Computed values

HSEsol gives Na₂ZnSiTe₄ (space group Pc) a net magnetic moment μ of 0.00 Bohr magnetons per atom. DFT-r2SCAN predicts that LuCo₂B₂C (space group I4/mmm) has a net magnetic moment μ of 0.00 Bohr magnetons per atom. r²SCAN+rVV10 predicts that ordered CsBr₂.₂₅Cl₀.₇₅ (space group R3m) has a net magnetic moment μ of 0.00 Bohr magnetons per atom. DFT-r2SCAN gives Sc₃Ti₂Sn₃ (space group P6₃/mcm) a net magnetic moment μ of 0.37 Bohr magnetons per atom. DFT-r2SCAN gives LiTaS3 (space group R3c) a net magnetic moment μ of 0.00 Bohr magnetons per atom. DFT-r2SCAN predicts that La₃W₂N₇ (space group I4/mmm) has a net magnetic moment μ of 0.00 Bohr magnetons per atom. DFT-HSE06 predicts that elpasolite Rb₂NaYF₆ has a net magnetic moment μ of 0.00 Bohr magnetons per atom. DFT-r2SCAN gives YIr2Si2 (space group I4/mmm) a net magnetic moment μ of 0.00 Bohr magnetons per atom. DFT-r2SCAN predicts that TaVOs (space group I4mm) has a net magnetic moment μ of 0.00 Bohr magnetons per atom. HSE06+D3 predicts that Sc₂CBr₂ (space group P3̄m1) has a net magnetic moment μ of 0.00 Bohr magnetons per atom. DFT-r2SCAN gives ordered Zr₀.₂₅Ti₀.₇₅Si₂ (space group Pmm2) a net magnetic moment μ of 0.00 Bohr magnetons per atom. WC predicts that VC2 (space group P6/mmm) (on the lattice of VB2) has a net magnetic moment μ of 0.00 Bohr magnetons per atom. DFT-r2SCAN predicts that RbV2HSe2 (space group P4/mmm) has a net magnetic moment μ of 0.00 Bohr magnetons per atom. r²SCAN+U predicts that Ba₂NiPtO₆ (space group P3̄m1) has a net magnetic moment μ of 0.00 Bohr magnetons per atom. DFT-r2SCAN gives La₂ScCrO₆ (space group C2/c) a net magnetic moment μ of 0.00 Bohr magnetons per atom. r²SCAN+rVV10 gives NaInPo₂ (space group I4̄2d) a net magnetic moment μ of 0.00 Bohr magnetons per atom. DFT-r2SCAN gives Ba2InTaO6 (space group P4/mmm) a net magnetic moment μ of 0.00 Bohr magnetons per atom. DFT-r2SCAN predicts that Sc₂MoC₂N (space group P3̄m1) has a net magnetic moment μ of 0.00 Bohr magnetons per atom. r²SCAN+rVV10 gives AuAsSe (space group P2₁/c) a net magnetic moment μ of 0.00 Bohr magnetons per atom. DFT-PBE predicts that MnAlSi (space group P4/nmm) has a net magnetic moment μ of 0.55 Bohr magnetons per atom. r²SCAN+U predicts that NiSc2TiO6 (space group R3) has a net magnetic moment μ of 0.00 Bohr magnetons per atom. DFT-r2SCAN gives Ba₂PtBi₂ (space group Imm2) a net magnetic moment μ of 0.00 Bohr magnetons per atom. DFT-r2SCAN gives SrB₄O₇ (space group Fmm2) a net magnetic moment μ of 0.00 Bohr magnetons per atom. r²SCAN+rVV10 predicts that ThBeSi (space group P-6m2) has a net magnetic moment μ of 0.00 Bohr magnetons per atom.